First-principles data

Calculations on Zr2PtH2 (#139) with HSE06 yield a density of states within about 0.2 eV of the Fermi level of 0.595 states/eV per atom.
Calculations on NiAl in contact with GaP(001) with r2SCAN with HSE06 band edges (remark: this method failed a lab check: a barrier's change between two contacts on one III–V crystal; this method failed a lab check: a barrier's change between two nitrides or other such compounds on Si or Ge) yield an electron barrier of 1.16 eV and a hole barrier of 1.07 eV.
Calculations on LaCu2AsN (#63) with r²SCAN yield a unscreened plasma energy of free electrons of 3.54 eV, a least unscreened plasma energy over polarisations of 3.22 eV, a lowest plasmon of 14.45 eV, a sunlight absorbed by an opaque piece of 57 %, a daylight through a 10 nm film of 39 % and a width of hyperbolic range of 0.00 eV.
Calculations on a film of cubic Nb3Pt(100) on orthorhombic perovskite NaMgF3(101) with r2SCAN+rVV10 (remark: this method failed a lab check: work of separation) yield a work of separation of 1.40 J/m².
With r²SCAN, we obtain for the (111) facet of B-niobium(V) oxide (#15) (on: cation) an adsorption energy of H2O on a metal or metalloid ion of -1.25 eV, an adsorption energy of NH3 on a metal or metalloid ion of -1.25 eV and an adsorption energy of H2O on a metal or metalloid ion less that of NH3 of 0.00 eV.
Calculations on Cs2NaSnSb2 (#72) with r2SCAN+rVV10 yield a quadrupole coupling size (Sb) of 347 MHz and a highest NQR line (Sb) of 95.6 MHz.
With r²SCAN, we obtain for dinickel phosphide (#189) a percent change of axes for 1 percent of volume (a) of 0.29 and a percent change of axes for 1 percent of volume (c) of 0.43.
Calculations on TaNiAgAl (#216) with EAM (force field) yield a lowest optical phonon at the zone centre (negative if imaginary) of 123.6 cm⁻¹.